Calculated properties

Zr3AgO (Pm-3m, no. 221)
functional: r2SCAN meta-GGA
average volume of zirconium atoms by Bader partitioning: 17.1 Å^3
average volume of silver atoms by Bader partitioning: 26.7 Å^3
average volume of oxygen atoms by Bader partitioning: 10.1 Å^3

Sn(101) on a BP(110) substrate
functional: r²SCAN+rVV10
closest atomic contact across the interface: 2.35 Å
dipole-induced potential shift at the interface: -1.51 eV

β-GaSe (P63/mmc), I on Se's site
functional: HSE06 hybrid DFT
(+/0) charge transition level above the VBM: 1.45 eV
(+/0) charge transition level below the CBM: 0.43 eV
(0/-) charge transition level above the VBM: 1.48 eV
(0/-) charge transition level below the CBM: 0.41 eV

C23H22O5 (P1, no. 1)
functional: r²SCAN+rVV10
E_hull: 186 meV/atom
atomization energy per atom: 5.07 eV per atom
calculated density: 1.43 g/cm3

Fe2Al (I4/mmm, no. 139)
functional: DFT (PBEsol)
electron-phonon resistivity at room temperature along the direction of highest conductivity: 19.86 μΩ·cm
average phonon-limited current spin polarization: 49 %
magnitude of the mean phonon-limited current spin polarization: 49 %
max. current spin polarization P_max over all directions (e–ph scattering only): 50 %

Na3YIn2O6 (C2/m, no. 12)
functional: r2SCAN meta-GGA
E_hull: 24 meV/atom
atomization energy per atom: 4.68 eV per atom
calculated density: 5.21 g/cm3

Pd2Ag2Bi (C2/m, no. 12)
functional: r2SCAN meta-GGA
calculated band gap in the presence of spin-orbit coupling: 0.00 eV

non-crystalline Al–Hf–Si–Zr–O (16.6 at.% Al, 8.7 at.% Hf, 6.1 at.% Si, 4.7 at.% Zr and 63.9 at.% O)
functional: r²SCAN+rVV10
remark: a learned potential made the glass
mass density (ρ): 5.104 g/cm3
Young's modulus E: 138.472 GPa
avg. CN of cations: 5.154
average bond length: 1.931 Å
formation energy: -3.352 eV per atom

Cs3KPo2O6 (P-3m1)
functional: r²SCAN+rVV10
energy offset between the first and second valence bands: 0.00 eV

LuNiC2 (Amm2, no. 38)
functional: PBE0
ΔE_f: -0.36 eV per atom

NiSn(BO3)2 (R-3, no. 148)
functional: r²SCAN+U
distance between the nearest boron and oxygen atoms: 1.38 Å
distance between the nearest tin and oxygen atoms: 2.07 Å
distance between the nearest nickel and oxygen atoms: 2.09 Å

VCuAu2 (P4/mmm)
functional: r2SCAN meta-GGA
average imaginary part of the interband relative permittivity (800–2500 nm): 38

MnAl2Te4 (P-42m, no. 111)
functional: r²SCAN+rVV10
electron effective mass m*: 0.67 m₀

Hf3Mo3AsP2 (P-62m, no. 189)
functional: r2SCAN meta-GGA
phosphorus electric field gradient (V_zz): -1.64 ×10²¹ V/m²
P quadrupolar asymmetry parameter η_Q: 0.00

In4Se3S2 (C2/m, no. 12)
functional: r²SCAN with the coupling to phonons
r2SCAN electronic specific heat coefficient γ, including any spin-orbit correction: 7.18 mJ/(mol K²)

ordered Ba0.5Ca0.5Te2 (P4/nbm, no. 125), I incorporated on the Te sublattice (I_Te), growth conditions giving the lowest defect formation energy
functional: r²SCAN+rVV10 with HSE06 band edges
E_f(q = +1, E_F = E_VBM): 1.37 eV
E_f(q = 0, E_F = E_VBM): 1.32 eV
E_f(q = -1, E_F = E_VBM): 1.64 eV

Rh3PdSi2 (Pmc2_1, no. 26)
functional: r2SCAN meta-GGA
palladium electric field gradient (V_zz): -0.97 ×10²¹ V/m²
Pd quadrupolar asymmetry parameter η_Q: 0.13
abs(C_Q) for Pd: 15.5 MHz
highest NQR transition frequency for Pd: 4.62 MHz

CaO2 (C2/c, no. 15)
functional: r2SCAN meta-GGA
mean on-site force constant Φ_ii of Ca: 146 N/m
mean on-site force constant Φ_ii of O: 196 N/m

Sm2O2S (P-3m1, no. 164)
functional: r2SCAN meta-GGA
remark: without LO-TO splitting
top zone-centre optical mode: 446 cm^-1

CaAlB3O7 (Cmme), (110) surface, ending in half a plane of BO over O
functional: r2SCAN meta-GGA
surface formation energy: 1.40 J/m2

Cs2AgBaCl5 (Cmc2_1, no. 36)
functional: r²SCAN+rVV10
effective mass of holes in the a direction: 1.6 m₀
hole eff. mass (c direction): 2.2 m₀

LiMgCrO4 (Cmcm, no. 63)
functional: HSE06 hybrid DFT
maximum magnitude of the atomic-sphere moment μ(Cr): 0.79 μ_B

AgTcH2Cl8 (P-1, no. 2)
functional: r²SCAN+rVV10
V/N: 22.2 Å³ per atom

X2 phase Y2SiO5, Si vacancy (V_Si), growth conditions giving the lowest defect formation energy
functional: r²SCAN with HSE06 band edges
E_f(q = -2, E_F = E_VBM): 10.82 eV
E_f(q = -3, E_F = E_VBM): 14.21 eV
E_f(q = -4, E_F = E_VBM): 17.34 eV